First-principles data

r2SCAN+rVV10 gives Br5 Ca4 Ge1 (space group #12) a field gradient Vzz (Ge) of 23.9 ×10²¹ V/m², a field gradient's asymmetry (Ge) of 0.26, a quadrupole coupling size (Ge) of 113 MHz and a highest NQR line (Ge) of 18.8 MHz.
DFT-r2SCAN predicts that F8 Ge1 Ra2 (space group #12) has a field gradient Vzz (Ra) of -28.4 ×10²¹ V/m², a field gradient's asymmetry (Ra) of 0.53, a field gradient Vzz (Ge) of 1.62 ×10²¹ V/m², a field gradient's asymmetry (Ge) of 0.60, a quadrupole coupling size (Ge) of 7.68 MHz and a highest NQR line (Ge) of 1.24 MHz.
DFT-r2SCAN predicts that In2 K3 O6 Rh1 (space group #12) has a field gradient Vzz (In) of 8.19 ×10²¹ V/m², a field gradient's asymmetry (In) of 0.01, a quadrupole coupling size (In) of 153 MHz, a highest NQR line (In) of 25.5 MHz, a field gradient Vzz (Rh) of -2.78 ×10²¹ V/m² and a field gradient's asymmetry (Rh) of 0.01.
r2SCAN+rVV10 gives Cl5 F1 Tl2 Zr1 (space group #107) a field gradient Vzz (F) of 0.58 ×10²¹ V/m² and a field gradient's asymmetry (F) of 0.00.
r2SCAN+U predicts that CuMoO4 (space group P-1) has a field gradient Vzz (Cu) of -15.8 ×10²¹ V/m², a field gradient's asymmetry (Cu) of 0.06, a quadrupole coupling size (Cu) of 83.9 MHz, a highest NQR line (Cu) of 42.0 MHz, a field gradient Vzz (Mo) of 10.8 ×10²¹ V/m² and a field gradient's asymmetry (Mo) of 0.87.
DFT-r2SCAN predicts that Li1 Na3 O6 Zr2 (space group #12) has a field gradient Vzz (Li) of 0.034 ×10²¹ V/m², a field gradient's asymmetry (Li) of 0.04, a quadrupole coupling size (Li) of 0.033 MHz, a highest NQR line (Li) of 0.016 MHz, a field gradient Vzz (Zr) of 4.30 ×10²¹ V/m² and a field gradient's asymmetry (Zr) of 0.07.
DFT-r2SCAN predicts that PdAuSe2 (space group R-3m) has a field gradient Vzz (Se) of 3.31 ×10²¹ V/m² and a field gradient's asymmetry (Se) of 0.00.
r2SCAN+U+rVV10 gives Cd1 Cl4 V1 (space group #12) a field gradient Vzz (Cd) of 2.83 ×10²¹ V/m², a field gradient's asymmetry (Cd) of 0.61, a field gradient Vzz (V) of -0.42 ×10²¹ V/m², a field gradient's asymmetry (V) of 0.53, a quadrupole coupling size (V) of 0.526 MHz and a highest NQR line (V) of 0.109 MHz.
DFT-r2SCAN predicts that Ge1 S1 Y2 (space group #141) has a field gradient Vzz (Y) of 6.20 ×10²¹ V/m², a field gradient's asymmetry (Y) of 0.96, a field gradient Vzz (Ge) of -0.92 ×10²¹ V/m², a field gradient's asymmetry (Ge) of 0.00, a quadrupole coupling size (Ge) of 4.37 MHz and a highest NQR line (Ge) of 0.729 MHz.
DFT-r2SCAN gives MgPd6Au2 (space group P42/mnm) a field gradient Vzz (Mg) of 0.09 ×10²¹ V/m², a field gradient's asymmetry (Mg) of 0.77, a quadrupole coupling size (Mg) of 0.447 MHz and a highest NQR line (Mg) of 0.123 MHz.
DFT-r2SCAN predicts that Cl2 Cu2 Se1 (space group #15) has a field gradient Vzz (Cu) of -4.96 ×10²¹ V/m², a field gradient's asymmetry (Cu) of 0.37, a quadrupole coupling size (Cu) of 26.4 MHz, a highest NQR line (Cu) of 13.5 MHz, a field gradient Vzz (Se) of 18.4 ×10²¹ V/m² and a field gradient's asymmetry (Se) of 0.28.
r2SCAN+U gives Np1 O12 Rb2 U3 (space group #12) a field gradient Vzz (Rb) of 1.29 ×10²¹ V/m², a field gradient's asymmetry (Rb) of 0.16, a quadrupole coupling size (Rb) of 4.18 MHz and a highest NQR line (Rb) of 2.10 MHz.
DFT-r2SCAN gives V4W3Al (space group Pmmm) a field gradient Vzz (Al) of 1.06 ×10²¹ V/m², a field gradient's asymmetry (Al) of 0.50, a quadrupole coupling size (Al) of 3.76 MHz and a highest NQR line (Al) of 1.08 MHz.
r2SCAN+rVV10 gives C1 La2 Ru1 (space group #71) a field gradient Vzz (La) of -7.17 ×10²¹ V/m², a field gradient's asymmetry (La) of 0.95, a quadrupole coupling size (La) of 35.7 MHz, a highest NQR line (La) of 6.90 MHz, a field gradient Vzz (Ru) of -29.0 ×10²¹ V/m² and a field gradient's asymmetry (Ru) of 0.07.
r2SCAN+U gives Co1 O12 P3 Ti1 Zn1 (space group #161) a field gradient Vzz (P) of 1.84 ×10²¹ V/m² and a field gradient's asymmetry (P) of 0.64.
r2SCAN+U gives Cs2 F7 Fe2 O8 P3 (space group #41) a field gradient Vzz (Cs) of -6.08 ×10²¹ V/m², a field gradient's asymmetry (Cs) of 0.28, a quadrupole coupling size (Cs) of 0.504 MHz, a highest NQR line (Cs) of 0.107 MHz, a field gradient Vzz (Fe) of -2.45 ×10²¹ V/m² and a field gradient's asymmetry (Fe) of 0.74.